Y2CoPdC (P4/mmm) by r2SCAN meta-GGA → unit cell volume 88.12 Å³, number of atoms in the cell 5
FeCoAl₂ (P4/mmm) by DFT (PBEsol) → unit cell volume (Z = 1) 45.44 Å³, volume per atom 11.36 Å³
Al₄CoNi (P2/m) by DFT-LDA → unit cell volume 74.85 Å³, number of formula units Z 1
GdCo₅P₃ (Pnma) by r2SCAN meta-GGA → unit cell volume 437.8 Å³, number of formula units Z 4
LuBa₂Cu₃O₆ (P4/mmm) by PET-OMat-S (machine-learned potential) → unit cell volume (Z = 1) 180.4 Å³
TaCr₂MoCN₃ (P3m1) by DFT (PBE) → unit cell volume 75.23 Å³, number of atoms in the cell 8
Ba4CoNbO8 (Cmmm) by r2SCAN+U → unit cell volume 443.0 Å³, number of atoms in the cell 28
HfZrN₂ (P4/mmm) by r2SCAN+rVV10 → unit cell volume 46.88 Å³, number of formula units Z 1
Cd₃ZnSTeSe₂ (Amm2) by HSE06 hybrid DFT → unit cell volume 448.7 Å³, number of formula units Z 2, volume per atom 28.05 Å³
MgGeSe₃ (Pm) by r2SCAN+rVV10 → unit cell volume (5 atoms) 124.5 Å³, volume per atom 24.90 Å³
Sr2NbSnO6 (P4/mmm) by SevenNet-l3i5 (machine-learned potential) → unit cell volume (Z = 1) 139.1 Å³, volume per atom 13.91 Å³
Mn5InO7 (P63/mmc) by PBE+U → unit cell volume (Z = 2) 349.7 Å³
Co₂Ge₃ (C2/c) by r2SCAN meta-GGA → unit cell volume 293.0 Å³, number of atoms in the cell 20, volume per atom 14.65 Å³
HZnOF (Pnma) by optPBE-vdW → unit cell volume 158.0 Å³, number of formula units Z 4
Ac₄N₂Te₃ (C2/m) by DFT (PBEsol) → unit cell volume (18 atoms) 551.6 Å³
MnFe₆Al₅ (Cmmm) by DFT (PBEsol) → unit cell volume (Z = 2) 271.2 Å³
CsCuTe (P63/mmc) by r2SCAN+rVV10 → unit cell volume 196.9 Å³, number of atoms in the cell 6, volume per atom 32.81 Å³
ScMn₂Pt₅B₂ (P4/mbm) by DFT (PBE) → unit cell volume 286.4 Å³, number of atoms in the cell 20, volume per atom 14.32 Å³
ordered Ga₀.₅Al₀.₅N (Pmn2₁) by PET-OMAD-S (machine-learned potential) → unit cell volume 87.40 Å³, number of atoms in the cell 8
SrCoZnP (P4/nmm) by r2SCAN meta-GGA → unit cell volume (Z = 2) 160.0 Å³
Mg₂SnGeO₆ (R3) by DFT (PBE) → unit cell volume (hexagonal axes) 323.5 Å³, number of formula units Z 3, volume per atom 10.78 Å³
Pd₃Tl₂SeS (R3m) by HSE06 hybrid DFT → unit cell volume (hexagonal axes) 433.5 Å³, number of atoms in the cell 21
Ga₈BiAs₇ (F4̄3m) by r2SCAN+rVV10 → unit cell volume 1506 Å³, number of atoms in the cell 64
MgHgTe₂ (R3m) by r2SCANh → unit cell volume (hexagonal axes) 412.3 Å³, number of formula units Z 3, volume per atom 34.36 Å³